Ag₅CuMg₂ (space group Pbam), Au atom occupying a Mg lattice site, 1 in 8 by r²SCAN -> average DOS within approximately ±0.4 eV of the Fermi level 0.268 states/eV per atom